{"compound": "bismuth bromide", "space_group": "No. 12", "method": "r2SCAN+rVV10", "conduction-band effective mass along b [m₀]": 0.51, "electron effective mass in a direction tilted 6 degrees from the a axis [m₀]": 0.53, "m_e* at 6° from the ab-plane normal [m₀]": 3.5}
{"compound": "barium calcium zinc fluoride (BaCaZnF6)", "space_group": "No. 74", "method": "r2SCAN", "electron mass parallel to the a-axis [m₀]": 0.50, "electron effective mass along [001] [m₀]": 0.55, "conduction-band effective mass along b [m₀]": 0.60}
{"compound": "C4H5N3O4S", "space_group": "No. 14", "method": "r2SCAN+rVV10", "electron mass parallel to the a-axis [m₀]": 1.7, "m_e* (⊥ ab) [m₀]": 41}
{"compound": "InCrSbO6", "space_group": "No. 102", "method": "r2SCAN+U", "effective mass of conduction electrons within the a–b plane [m₀]": 5.9, "electron effective mass along [001] [m₀]": 18}
{"compound": "barium zirconium niobium oxide (BaZrNb2O8)", "space_group": "No. 164", "method": "r2SCAN", "effective mass of conduction electrons within the a–b plane [m₀]": 0.89, "electron effective mass along [001] [m₀]": 2.9}
{"compound": "LaYO2Se", "space_group": "No. 11", "method": "r2SCAN", "m_e* (13° from [001]) [m₀]": 0.86, "conduction-band effective mass along b [m₀]": 1.1, "electron effective mass at 13° from the normal to the bc plane [m₀]": 1.2}
{"compound": "rubidium copper fluoride (Rb2CuF5)", "space_group": "No. 123", "method": "r2SCAN", "electron effective mass along [001] [m₀]": 1.0}
{"compound": "C26H20N2S6", "space_group": "No. 2", "method": "r2SCAN+rVV10", "m_e* (13° from [001]) [m₀]": 4.5, "electron effective mass m* along a direction tilted 22° from the reciprocal axis b* [m₀]": 13, "electron effective mass at 20° from the normal to the bc plane [m₀]": 15}
{"compound": "strontium nickelate", "space_group": "No. 186", "method": "r2SCAN+U", "effective mass of conduction electrons within the a–b plane [m₀]": 2.5, "electron effective mass along [001] [m₀]": 1.4}
{"compound": "Rb3K2AuP2", "space_group": "R-3m", "method": "r2SCAN+rVV10", "effective mass of conduction electrons within the a–b plane [m₀]": 0.30, "electron effective mass along [001] [m₀]": 0.25}
{"compound": "K2LiBP2O8", "space_group": "No. 14", "method": "r2SCAN", "electron effective mass at 2° from the normal to the bc plane [m₀]": 0.54, "conduction-band effective mass along b [m₀]": 0.57, "m_e* (2° from [001]) [m₀]": 0.58}
{"compound": "Sr2H2IBr", "space_group": "No. 99", "method": "r2SCAN+rVV10", "effective mass of conduction electrons within the a–b plane [m₀]": 0.51, "electron effective mass along [001] [m₀]": 0.54}